DFT results

r2SCAN meta-GGA predicts that Sc8NiCu2 (space group C2/m) has a DOS at E_F of 0.57 per eV per atom.
r2SCAN+U predicts that TiV2O6 (space group C2/m) has a bulk elastic modulus of 130 GPa.
r2SCAN meta-GGA gives ordoñezite (zinc antimonate) a modulus of rigidity (G) of 96 GPa and an elastic modulus of 249 GPa.
r2SCAN meta-GGA predicts that LaCu4GeP2 (space group P4/nmm) has a reflectivity at 450 nm of 54 %, a reflectivity at 550 nm of 50 %, a reflectivity at 633 nm of 47 % and a reflectivity at 650 nm of 46 %.
r2SCAN+U gives Eu2Mn5Al12 (space group R-3m) an average europium spin moment with its induced spin polarisation included of 7.19 μ_B.
r2SCAN+rVV10 gives Sr2AlGeP (space group P21/m) (temperature: 600 K) an a-axis lattice thermal conductivity of 0.92 W/(m K), a LTC along the b-axis of 2.1 W/(m K) and a LTC along the c-axis of 0.80 W/(m K).
r2SCAN+rVV10 gives barium polonide (space group Fm-3m) a vibrational free energy F_vib at T = 50 K of 11 meV atom⁻¹, a vibrational free energy F_vib at T = 100 K of 0.0 meV atom⁻¹, a vibrational free energy F_vib at T = 200 K of -38 meV atom⁻¹, a vibrational free energy F_vib at T = 298 K of -88 meV atom⁻¹, a vibrational free energy F_vib at T = 600 K of -287 meV atom⁻¹ and a vibrational free energy F_vib at T = 1000 K of -610 meV atom⁻¹.
PET-OMAD-S (machine-learned potential) gives NbTi2Mo5 (space group I4/mmm) a lowest zone-center optical phonon frequency (negative if imaginary) of 163.1 cm-1.
N12 gives CsAgCdO2 (space group C2/m) (remark: doubtful: the gap is so narrow that the bands may be inverted) a CBM effective mass of 0.29 m0.
r2SCAN meta-GGA gives Sc3MgN (space group P2/m) an average volume per atom of 19.1 Å^3/atom.
DD-RSH-CAM predicts that the H interstitial (H_{i}) in distrontium stannate (space group Cmce) has a charge-state transition level (+/-) referenced to the VBM of 4.81 eV and a charge-state transition level (+/-) under the CBM of 1.33 eV.
r2SCAN+rVV10 gives Rb2HgSeBr6 (space group I4/mmm) a CBM effective mass of 0.33 m0.